Simulation summary

crystal	space group	theory	result
HgIn	R-3m	DFT (PBE)	volume of the conventional unit cell (hexagonal axes, 6 atoms) 162.1 Å³; volume per atom 27.02 Å³
In3GaAlP5	R3m	PET-OMAD-S (machine-learned potential)	unit cell volume (hexagonal axes) 699.5 Å³; number of formula units Z 3
CaTiIrGa	F-43m	HSE06 hybrid DFT	unit cell volume (16 atoms) 264.0 Å³
YPdZn4	R3m	r2SCAN+SOC	conventional cell volume (hexagonal axes) 298.2 Å³; number of atoms in the cell 18
Mg2CdZnS4	R-3m	DFT (PBEsol)	cell volume V (hexagonal axes) 423.2 Å³; number of formula units Z 3
Ca2Rh3Ga5	Ibam	r2SCAN meta-GGA	unit cell volume (Z = 4) 718.4 Å³
Nb2RuIrO8	Imm2	MS1	unit cell volume (24 atoms) 272.2 Å³
La2Mn3Si5	P-1	r2SCAN meta-GGA	unit cell volume 357.6 Å³; number of formula units Z 2; volume per atom 17.88 Å³
P2Te3	C2/m	DFT-LDA	unit-cell volume (10 atoms) 252.2 Å³
Ca3Al2As4	C2/c	r2SCAN meta-GGA	volume of the unit cell (36 atoms) 870.8 Å³
V11Co	Immm	r2SCAN meta-GGA	conventional cell volume (24 atoms) 309.2 Å³
PtGaSe	P21/c	r2SCAN meta-GGA	unit-cell volume (12 atoms) 225.2 Å³